{"compound": "In/amorphous SiO2 gate stack", "method": "r2SCAN", "remark": "a learned potential made the glass", "metal gate effective work function [eV]": 3.84, "vacuum work function of the electrode cleaved from the insulator [eV]": 3.90, "unrelaxed work of separation [J/m²]": 0.039}
{"compound": "monoclinic Tm(SO4)(OH)", "space_group": "P21/c, monoclinic", "system": "for T = 300 K", "method": "r2SCAN", "frequency at 50% cumulative lattice thermal conductivity for 100 nm grains [cm^-1]": 53, "frequency at 90% cumulative lattice thermal conductivity for 100 nm grains [cm^-1]": 182}
{"compound": "PdCuAl3", "space_group": "Cmc21", "method": "r2SCAN", "interband contribution to ε2 at 0.5 eV": 58, "interband contribution to ε2 at 0.75 eV": 50, "interband contribution to ε2 at 1 eV": 66, "interband contribution to ε2 at 1.25 eV": 54, "interband contribution to ε2 at 1.5 eV": 36, "interband contribution to ε2 at 2 eV": 34}
{"compound": "Mg2In3Sn4", "space_group": "C2/m", "method": "r2SCAN", "bulk elastic modulus [GPa]": 32}
{"compound": "LaPa7O19", "space_group": "R3m", "method": "HSEsol", "magnetization M [μB per atom]": 0.0}
{"compound": "cubic NbMo15", "space_group": "Pm-3m, cubic", "system": "Nb_{Mo}^{×} (site 4 of 4), 32-atom cell, Nb-rich growth conditions", "method": "rMS-RPBEl", "remark": "doubtful: it includes the strain energy of another functional's geometry", "formation energy [eV]": -0.4}
{"compound": "β-Si3N4", "space_group": "P63/m, hexagonal", "system": "Si_{N}–Ti_{Si}", "method": "HSE06", "remark": "some electrons of Si_N–Ti_Si(-4) may be the host's own; Si_N–Ti_Si(-4) may not be converged; shallow levels aren't counted", "most negative thermodynamically stable charge state [e]": -4}
{"compound": "monoclinic SrCuSi2", "space_group": "P21/m, monoclinic", "method": "r2SCAN", "real part of the relative permittivity at 633 nm": 3.6, "imaginary permittivity ε″ at 633 nm": 13}